First-principles data

[r2SCAN] trigonal BiMn2I (P3m1, #156): total spin moment = 0.00 μB per formula unit
[PBEsol] orthorhombic Ni4PtIrFe2 (Pmm2, #25) (remark: another spin order may be lower): total spin moment = 9.15 μB per formula unit
[r2SCAN] stannite Cu2HgGeS4 (I-42m): total spin moment = 0.00 μB per formula unit
[SCAN] trigonal Mg2SrN2 (P-3m1, #164): total spin moment = 0.00 μB per formula unit
[r2SCAN] trigonal Zn8Mn3Hf (P3m1, #156) (remark: another spin order may be lower): total spin moment = 9.39 μB per formula unit
[r2SCAN+U+rVV10] triclinic V2Br5Cl (P1, #1): total spin moment = 0.00 μB per formula unit
[r2SCAN] NaScCr2O8 (I-4m2): total spin moment = 0.00 μB per formula unit
[r2SCAN] cubic V4CsSb12 (Im-3, #204): total spin moment = 0.00 μB per formula unit
[r2SCAN] cubic AlAuTi (F-43m, #216): total spin moment = 0.00 μB per formula unit
[SCAN] tetragonal PdCoFe2 (P4/mmm, #123) (remark: another spin order may be lower): total spin moment = 8.19 μB per formula unit
[r2SCAN] monoclinic VMg2Br6 (C2/m, #12) (remark: other calculations of this phase find no net moment): total spin moment = 3.00 μB per formula unit
[r2SCAN] tetragonal Nb2Ba3O7 (I4/mmm, #139): total spin moment = 0.00 μB per formula unit
[r2SCAN+rVV10] Zr2N2S (P63/mmc): total spin moment = 0.00 μB per formula unit
[r2SCAN+U] triclinic Cu2Ti3VP6O24 (P1, #1): total spin moment = 1.00 μB per formula unit
[r2SCAN] hexagonal InLiGe (P6_3mc, #186): total spin moment = 0.00 μB per formula unit
[r2SCAN] monoclinic zirconium nitride fluoride (ZrNF) (P2_1/c, #14): total spin moment = 0.00 μB per formula unit
[r2SCAN] Zr9C8Sb2 (P-6m2): total spin moment = 0.00 μB per formula unit
[HSE06] tetragonal PdBa2O2 (I4/mmm, #139): total spin moment = 0.00 μB per formula unit
[PBEsol] orthorhombic Ga2Ag4La (Cmmm, #65): total spin moment = 0.00 μB per formula unit
[r2SCAN+rVV10] rock-salt KBr (Fm-3m): total spin moment = 0.00 μB per formula unit
[r2SCAN] orthorhombic Co2PdF6 (Cmce, #64): total spin moment = 0.00 μB per formula unit
[r2SCAN] orthorhombic MnMgSe2 (Pnnm, #58): total spin moment = 0.00 μB per formula unit
[r2SCAN+rVV10] trigonal In3Lu2P5 (P3m1, #156): total spin moment = 0.00 μB per formula unit
[r2SCAN+rVV10] rhombohedral SiS2O8 (R-3, #148): total spin moment = 0.00 μB per formula unit